DFT results

formula; symmetry; method; result
CaPt2Zn5; Immm; r2SCAN; "energy above the convex hull 77 meV atom⁻¹; cohesive energy (E_coh) 3.11 eV atom⁻¹; density of states at the Fermi energy 0.37 per eV per atom; Sommerfeld constant without mass enhancement 6.88 mJ/(mol K²); ρ_calc 8.91 g/cm3; formation energy per atom including spin-orbit coupling -0.488 eV atom⁻¹"
CaIn5Bi2; #55; r²SCAN+rVV10; "energy above the convex hull 64 meV atom⁻¹; cohesive energy (E_coh) 2.77 eV atom⁻¹; density of states at the Fermi energy 0.33 per eV per atom; Sommerfeld constant without mass enhancement 6.32 mJ/(mol K²); ρ_calc 7.74 g/cm3; formation energy per atom including spin-orbit coupling -0.196 eV atom⁻¹"
SrMn2P4; #139; r2SCAN; "energy above the convex hull 154 meV atom⁻¹; cohesive energy (E_coh) 3.72 eV atom⁻¹; density of states at the Fermi energy 0.33 per eV per atom; Sommerfeld constant without mass enhancement 5.46 mJ/(mol K²); ρ_calc 4.24 g/cm3"
PdPt10In6; #12; r2SCAN; "energy above the convex hull 53 meV atom⁻¹; cohesive energy (E_coh) 4.92 eV atom⁻¹; density of states at the Fermi energy 0.31 per eV per atom; Sommerfeld constant without mass enhancement 12.6 mJ/(mol K²); ρ_calc 15.47 g/cm3; formation energy per atom including spin-orbit coupling -0.451 eV atom⁻¹"
MgPt6Sb; #123; r2SCAN; "energy above the convex hull 29 meV atom⁻¹; cohesive energy (E_coh) 5.23 eV atom⁻¹; density of states at the Fermi energy 0.53 per eV per atom; Sommerfeld constant without mass enhancement 10.00 mJ/(mol K²); ρ_calc 17.3 g/cm3; formation energy per atom including spin-orbit coupling -0.407 eV atom⁻¹"
Ca2NiCu3Ge4; #115; r2SCAN; "energy above the convex hull 53 meV atom⁻¹; cohesive energy (E_coh) 4.00 eV atom⁻¹; density of states at the Fermi energy 0.46 per eV per atom; Sommerfeld constant without mass enhancement 10.8 mJ/(mol K²); ρ_calc 6.05 g/cm3"
Hf2SbSe2; R-3m; r²SCAN+rVV10; "energy above the convex hull 131 meV atom⁻¹; cohesive energy (E_coh) 5.37 eV atom⁻¹; density of states at the Fermi energy 0.41 per eV per atom; Sommerfeld constant without mass enhancement 4.80 mJ/(mol K²); ρ_calc 8.48 g/cm3; formation energy per atom including spin-orbit coupling -1.054 eV atom⁻¹"
Pd2PtAgB; #123; r2SCAN; "energy above the convex hull 50 meV atom⁻¹; cohesive energy (E_coh) 4.77 eV atom⁻¹; density of states at the Fermi energy 0.10 per eV per atom; Sommerfeld constant without mass enhancement 1.20 mJ/(mol K²); ρ_calc 12.08 g/cm3; formation energy per atom including spin-orbit coupling -0.174 eV atom⁻¹"
Mg3Hf2Ni2; #65; r2SCAN; "energy above the convex hull 29 meV atom⁻¹; cohesive energy (E_coh) 4.14 eV atom⁻¹; density of states at the Fermi energy 0.41 per eV per atom; Sommerfeld constant without mass enhancement 6.86 mJ/(mol K²); ρ_calc 6.91 g/cm3; formation energy per atom including spin-orbit coupling -0.260 eV atom⁻¹"
BaZnAlGe2; #119; r2SCAN; "energy above the convex hull 53 meV atom⁻¹; cohesive energy (E_coh) 3.39 eV atom⁻¹; density of states at the Fermi energy 0.33 per eV per atom; Sommerfeld constant without mass enhancement 3.90 mJ/(mol K²); ρ_calc 5.43 g/cm3"
Fe2Pt8Au; #12; r2SCAN; "energy above the convex hull 57 meV atom⁻¹; cohesive energy (E_coh) 5.47 eV atom⁻¹; density of states at the Fermi energy 0.67 per eV per atom; Sommerfeld constant without mass enhancement 17.4 mJ/(mol K²); ρ_calc 18.71 g/cm3; formation energy per atom including spin-orbit coupling -0.160 eV atom⁻¹"
Rh4Pd5Ge4; I4/m; r2SCAN; "energy above the convex hull 66 meV atom⁻¹; cohesive energy (E_coh) 4.86 eV atom⁻¹; density of states at the Fermi energy 0.59 per eV per atom; Sommerfeld constant without mass enhancement 18.1 mJ/(mol K²); ρ_calc 10.75 g/cm3"